DFT results

Formula & Space group & Theory & Result \\
\hline
wurtzite InAs & P63mc & DFT-LDA & cell volume V 108.8 Å³; number of atoms in the cell 4; volume per atom 27.19 Å³ \\
RuIrNi2Cu8 & I4/mmm, no. 139 & MACE-MPA-0 (machine-learned potential) & cell volume V 293.6 Å³; number of atoms in the cell 24 \\
Mg2Sb2S4BrCl & Cm & r2SCAN+D4 & cell volume V 456.8 Å³; number of formula units Z 2; volume per atom 22.84 Å³ \\
Sn3ZrS7Te & P3m1, no. 156 & rVV10 & cell volume V (12 atoms) 293.4 Å³ \\
Ag3GaSiO5 & P-3m1, no. 164 & r2SCAN meta-GGA & cell volume V 355.6 Å³; number of formula units Z 2 \\
KCaF3 & R-3c, no. 167 & r2SCAN meta-GGA & cell volume V (hexagonal axes) 501.0 Å³; number of formula units Z 6 \\
NaSr2InBr6 & R3, no. 146 & r2SCAN+D3(BJ)-ATM & cell volume V (hexagonal axes, Z = 3) 1078 Å³ \\
B-Ta2O5 & C2/c, no. 15 & HSE06 hybrid DFT & cell volume V 336.3 Å³; number of formula units Z 4 \\
FeSO4·5H2O & P-1, no. 2 & r2SCAN+rVV10 & cell volume V 352.8 Å³; number of atoms in the cell 42 \\
BaCu2 & Cmmm & HSE06 hybrid DFT & cell volume V 154.6 Å³; number of formula units Z 2 \\
AgIn3Sb2Te2 & P-4m2 & optB86b-vdW & cell volume V 278.6 Å³; number of atoms in the cell 8 \\
CsPaSe2Cl & P21/m, no. 11 & r2SCAN+rVV10 & cell volume V 360.1 Å³; number of formula units Z 2 \\